First-principles data

PdPtRhY (Pmmm, orthorhombic)
functional: MACE-MPA-0 (machine-learned potential)
unit-cell volume (Z = 1): 70.24 Å³

GaInAs2 (P3m1, trigonal)
functional: PBE+D3(BJ)
unit cell volume: 102.8 Å³
number of atoms in the cell: 4

V5B2C2 (P63/mmc, hexagonal)
functional: DFT (PBE)
cell volume: 182.2 Å³
number of formula units Z: 2
volume per atom: 10.12 Å³

Th3LuCsAs5 (R3m, rhombohedral)
functional: DFT (PBE)
unit cell volume (hexagonal axes): 891.9 Å³
number of atoms in the cell: 30
volume per atom: 29.73 Å³

tetragonal CHN (I4mm)
functional: DFT-LDA
unit cell volume (Z = 2): 63.76 Å³

ZnCuPt2Sc2 (Ibam, orthorhombic)
functional: DFT (r2SCAN)
cell volume (24 atoms): 407.5 Å³

AmClF (P4/nmm)
functional: DFT (r2SCAN)
conventional cell volume (6 atoms): 118.0 Å³

CaIn2Se4 (I422)
functional: optB88-vdW
volume of the unit cell (Z = 2): 397.6 Å³
volume per atom: 28.40 Å³

corundum-type Mg4Ta2O9 (P-3c1)
functional: PET-OMat-S (machine-learned potential)
cell volume: 333.3 Å³
number of formula units Z: 2

M'-type yttrium tantalate
functional: SOGGA11
remark: doubtful: this method may have relaxed the cell to another structure than the given one
unit cell volume: 159.5 Å³
number of formula units Z: 2
volume per atom: 13.29 Å³

Ca4K4AsP3 (Amm2, orthorhombic)
functional: DFT (PBEsol)
cell volume: 743.4 Å³
number of atoms in the cell: 24
volume per atom: 30.98 Å³

AgNaCl2 (P-4m2, tetragonal)
functional: PET-OMat-S (machine-learned potential)
cell volume V (Z = 1): 115.4 Å³

RuMnTi2 (Fm-3m, cubic)
functional: DFT (PBEsol)
volume of the unit cell (16 atoms): 215.3 Å³

half-Heusler PtTbSb
functional: PET-OMat-S (machine-learned potential)
unit cell volume: 291.7 Å³
number of formula units Z: 4

Cu2FeSnS4 (Pmn21)
functional: DFT (r2SCAN)
conventional cell volume: 316.3 Å³
number of formula units Z: 2
volume per atom: 19.77 Å³

ErDyLi2S4 (P2/m, monoclinic)
functional: DFT (r2SCAN)
unit cell volume: 161.0 Å³
number of formula units Z: 1